First-principles data

CoPt4Ni3Si4 (cobalt platinum nickel silicide) (space group Pm); TPSS; DOS within ~0.4 eV of E_F: 0.305 states/eV per atom
Ba2CdTe3 (barium cadmium telluride) (space group Pnma); r²SCAN+rVV10; energy above the convex hull: 0.0 meV/atom; crystal binding energy relative to isolated atoms: 3.80 eV/atom; density: 5.70 g/cc; energy of formation including the spin-orbit interaction: -1.582 eV/atom
intermetallic Mg5CuAg2 (space group Pbam); DFT (r2SCAN); lightness in the CIE L*a*b* color space: 93; CIE a*: 0.00; b*: 2; metric chroma C*_ab: 2
Zr3RhO (zirconium rhodium oxide) (space group Cmcm); r²SCAN+rVV10; G: 78 GPa; Young's modulus E: 202 GPa